Calculated properties

Within r2SCAN+rVV10, ReAg₂CsBr₈ (P1̄, #2) is found to have a net moment of 2.74 μB/formula unit.